Computed values

We ran r2SCAN meta-GGA on Ag6Al2Si2O9 (P-1) and found that its unit cell volume (Z = 1) is 270.9 Å³.